First-principles data

[r²SCAN] Ti2MoGa2 (space group No. 127): formation energy = -0.40 eV/atom
[r2SCAN+rVV10] magnesium cyanamide (MgCN2) (space group No. 166), (01-12) surface: surface ionization energy = 5.66 eV
[TM] TaRuRhGa (1 0 0) surface (space group No. 119), 6.2 Å film: density of states within about 0.2 eV of the Fermi level = 0.931 states/eV per atom
[rVV10] Si3GeTe4I4 (space group No. 1), -2.25% biaxial strain in the (010) plane: energy relative to the unstrained cell = 4.319 meV/atom, mean in-plane stress, positive in tension = -0.919 GPa